Simulation summary

CrV2CN2 (P3m1) by r²SCAN => total magnetic moment 0.00 μB/formula unit
BaFeCoAs2 (I-4m2) by r²SCAN => total magnetic moment 0.00 μB/formula unit
In3AsSe6 (Pm) by r²SCAN+rVV10 => total magnetic moment 0.00 μB/formula unit
Li2BAsO4 (P21) by r²SCAN => total magnetic moment 0.00 μB/formula unit
MnFe3Pt2Al6 (I4mm) by BEEF-vdW (remark: another spin order may be lower) => total magnetic moment 2.37 μB/formula unit
PdCo4 (C2/m) by r²SCAN (remark: another spin order may be lower) => total magnetic moment 7.79 μB/formula unit
K4P2O7 (P-31m) by r²SCAN => total magnetic moment 0.00 μB/formula unit
Hf4Mn3Ir (Pmmm) by HISS (remark: doubtful: the cells may be in different spin or electronic states, so their differences needn't come from the stated change) => total magnetic moment 1.03 μB/formula unit
KBa3Ti4H4O8 (P4/mmm) by SCAN => total magnetic moment 0.00 μB/formula unit
TmPt3 (Pm-3m) by GGA-PBE (remark: 4f moments left out) => total magnetic moment 0.00 μB/formula unit
Er2Pd3In (P-3m1) by r²SCAN (remark: 4f moments left out) => total magnetic moment 0.00 μB/formula unit
CuReO4 (Fd-3m) by r²SCAN => total magnetic moment 0.00 μB/formula unit
Ru3Ge (Fm-3m) by r²SCAN+rVV10 (remark: another spin order may be lower) => total magnetic moment 3.11 μB/formula unit
Co5Ga3 (P4/mmm) by r²SCAN (remark: the magnetic order is undecided) => total magnetic moment 5.95 μB/formula unit
Zr5CuSn3 (P6_3/mcm) by r²SCAN => total magnetic moment 0.00 μB/formula unit
Y3U2O10 (C2/m) by r²SCAN+rVV10 (remark: the magnetic order is undecided) => total magnetic moment 1.00 μB/formula unit
LuAlC (P-3m1) by r²SCAN => total magnetic moment 0.00 μB/formula unit
Eu2Ir3Pt (R-3m) by SOGGA (remark: another spin order may be lower) => total magnetic moment 12.89 μB/formula unit
Tl2CdO2 (R-3m) by r²SCAN => total magnetic moment 0.00 μB/formula unit
Ti4MnCu3 (P4/mmm) by DFT-LDA => total magnetic moment 0.00 μB/formula unit
YbNiAl2 (Cmcm) by r²SCAN (remark: the magnetic order is undecided) => total magnetic moment 0.00 μB/formula unit
Y5Bi3S (P63/mcm) by r²SCAN+rVV10 => total magnetic moment 0.00 μB/formula unit
Ag2MoO4 (Cmcm) by r²SCAN+rVV10 => total magnetic moment 0.00 μB/formula unit
HfTa3C2 (P3m1) by r²SCAN => total magnetic moment 0.00 μB/formula unit
ZrV2O6F2 (P-3m1) by r²SCAN+rVV10 => total magnetic moment 0.00 μB/formula unit
K2Pt3SnSe6 (P-3m1) by r²SCAN+rVV10 => total magnetic moment 0.00 μB/formula unit
CsRb4AuAs2 (R-3m) by r²SCAN+rVV10 => total magnetic moment 0.00 μB/formula unit
PdAuZn2 (I4/mmm) by GGA-PBE => total magnetic moment 0.00 μB/formula unit
Ti3O3N2 (Cmcm) by r²SCAN+rVV10 => total magnetic moment 0.00 μB/formula unit
Na3Li3Al2F12 garnet by r²SCAN+rVV10 => total magnetic moment 0.00 μB/formula unit
AgAl (P2_13) by r²SCAN => total magnetic moment 0.00 μB/formula unit
Zr2ZnGa3 (R-3m) by r²SCAN => total magnetic moment 0.49 μB/formula unit